- TaSn3S8 (P-3m1): r²SCAN+D3(BJ) unit-cell parameter a 3.587 Å, length of lattice vector c 23.74 Å, D_calc 4.982 g/cm³, nearest-neighbor distance averaged over all atoms 2.540 Å, minimum first-shell coordination distance d_min of Ta 2.511 Å, longest Ta bond length in the first coordination shell 2.511 Å